DFT results

Calculations on Mg4SeTe3 (P-43m, No. 215) with DFT (r2SCAN) yield a cell volume V of 253.4 Å³ and a number of formula units Z of 1.
Calculations on AgHO6Ta2 (R3, No. 146) with SevenNet-l3i5 (machine-learned potential) yield a volume of the unit cell (hexagonal axes, 30 atoms) of 388.4 Å³ and a volume per atom of 12.95 Å³.
With PET-OMAD-S (machine-learned potential), we obtain for SiS2 (P42/mnm) a volume of the unit cell of 103.0 Å³ and a number of atoms in the cell of 6.
With hybrid DFT (HSE06), we obtain for BaBiO6P (P312, No. 149) a unit-cell volume of 130.2 Å³ and a number of formula units Z of 1.
With DFT (PBEsol), we obtain for Cd2PbSb4Sn (I-4, No. 82) a unit cell volume (16 atoms) of 560.2 Å³ and a volume per atom of 35.01 Å³.
With BLYP, we obtain for full-Heusler Fe2MnSi a unit cell volume of 181.9 Å³ and a number of formula units Z of 4.
Calculations on zinc-blende CoO (F-43m) with hybrid DFT (HSE06) yield a volume of the unit cell (Z = 4) of 94.64 Å³ and a volume per atom of 11.83 Å³.
With DFT (r2SCAN), we obtain for Fe3IrN (Pm-3m, No. 221) (remark: doubtful) a unit-cell volume of 56.69 Å³ and a number of atoms in the cell of 5.
With vdW-DF-cx, we obtain for iron trigallide (P42/mnm, No. 136) a cell volume V (16 atoms) of 253.3 Å³ and a volume per atom of 15.83 Å³.
Calculations on Ge2Si3Sn (P3m1, No. 156) with DFT (r2SCAN) yield a conventional cell volume (6 atoms) of 138.9 Å³ and a volume per atom of 23.16 Å³.
Calculations on GeO4W (P4/mmm, No. 123) with DFT (PBEsol) yield a unit-cell volume (Z = 1) of 57.76 Å³.
Calculations on CTaZr3 (Pm-3m, No. 221) with AM05 yield a volume of the conventional unit cell of 91.47 Å³, a number of atoms in the cell of 5 and a volume per atom of 18.29 Å³.
With rVV10, we obtain for Pd3Nb2S8 (P-3m1) a unit-cell volume (13 atoms) of 321.5 Å³.
With MACE-MPA-0 (machine-learned potential), we obtain for GaInLu2O6 (P-6m2, No. 187) a cell volume V of 130.7 Å³ and a number of atoms in the cell of 10.
Calculations on AlGaLaZn2 (Imm2, No. 44) with DFT (r2SCAN) yield a unit-cell volume of 196.0 Å³, a number of atoms in the cell of 10 and a volume per atom of 19.60 Å³.
Calculations on Al3NiPd2Zr3 (P-62m, No. 189) with SevenNet-0 (machine-learned potential) (remark: doubtful: it relaxed to a cell whose proportions differ from the given one's by over 8%) yield a volume of the conventional unit cell (9 atoms) of 156.9 Å³.
Calculations on V2MoCr (Imm2) with DFT (r2SCAN) yield a unit cell volume (8 atoms) of 107.8 Å³.
Calculations on AsNTi3 (P63/mmc, No. 194) with DFT (PBEsol) yield a cell volume V (10 atoms) of 133.5 Å³.
With rVV10, we obtain for Br2O4Sr (Ccce, No. 68) a unit cell volume (Z = 4) of 484.6 Å³ and a volume per atom of 17.31 Å³.
With PET-OMat-S (machine-learned potential), we obtain for TaW (Pm-3m, No. 221) a unit cell volume (2 atoms) of 34.16 Å³ and a volume per atom of 17.08 Å³.
With AM05, we obtain for AlCuNiPt (Pmmm, No. 47) a volume of the conventional unit cell (Z = 1) of 49.67 Å³.
With rVV10, we obtain for PtSSe3Ti (Pm, No. 6) a conventional cell volume of 129.8 Å³ and a number of atoms in the cell of 6.
Calculations on AgAl2NiRu (I4mm, No. 107) with DFT (PBEsol) yield a unit-cell volume of 134.2 Å³ and a number of atoms in the cell of 10.
Calculations on hexagonal niobium diboride with SevenNet-l3i5 (machine-learned potential) yield a unit cell volume (3 atoms) of 28.15 Å³ and a volume per atom of 9.384 Å³.
With rev-vdW-DF2, we obtain for Ca2HfPSb3Zr (Pm, No. 6) a unit cell volume of 209.4 Å³, a number of formula units Z of 1 and a volume per atom of 26.17 Å³.
Calculations on Ca2O6TiW (P21/c, No. 14) with r2SCAN+U+rVV10 yield a volume of the unit cell of 230.6 Å³ and a number of formula units Z of 2.
With DFT (r2SCAN), we obtain for C4Ge2SiSn (I-4, No. 82) a unit-cell volume (16 atoms) of 198.9 Å³.
Calculations on BeIn6As4Se4 (F-43m) with r2SCAN+rVV10 yield a volume of the conventional unit cell of 1610 Å³ and a number of atoms in the cell of 60.
Calculations on AuBiK2 (Cmcm, No. 63) with DFT (LDA) yield a cell volume V (16 atoms) of 517.3 Å³.
Calculations on IrO6ScSr (P312, No. 149) with DFT (r2SCAN) yield a unit cell volume of 128.5 Å³ and a number of formula units Z of 1.
With DFT (r2SCAN), we obtain for Li4RhAu6Ge6 (Im-3m) a unit-cell volume of 569.5 Å³ and a number of atoms in the cell of 34.
With r2SCAN+rVV10, we obtain for F6NaRb2Tl (Fm-3m, No. 225) a unit cell volume of 664.8 Å³, a number of formula units Z of 4 and a volume per atom of 16.62 Å³.